Computed values

Sb6Se24Te70 glass | r²SCAN with HSE06's shift (remark: a learned potential made the glass) | refractive index at 1550 nm 4.591
Si46Sn15Te39 glass | r²SCAN with HSE06's shift (remark: a learned potential made the glass) | refractive index at 1550 nm 4.019
amorphous Si50Se50 | r²SCAN with HSE06's shift (remark: a learned potential made the glass) | refractive index at 1550 nm 2.543